Calculated properties

Crystal, Space group, Method, Result
NdZn₂Al₂ intermetallic, #139, DFT-r2SCAN, conventional cell volume 189.8 Å³; number of atoms in the cell 10; volume per atom 18.98 Å³
ScNi, R-3m, DFT-PBEsol, conventional cell volume (hexagonal axes) 91.42 Å³; number of atoms in the cell 6; volume per atom 15.24 Å³